First-principles data

(NH3OH)C3H2O2N9 in P1 by r²SCAN+rVV10 → average volume of carbon atoms by Bader partitioning 5.3 Å^3, average volume of hydrogen atoms by Bader partitioning 2.3 Å^3, average volume of oxygen atoms by Bader partitioning 14.7 Å^3, average volume of nitrogen atoms by Bader partitioning 12.6 Å^3
SrSnO3 in C2221, F substituting for O (site 1 of 4), 1 in 24 by r2SCAN → energy of substitution 0.60 eV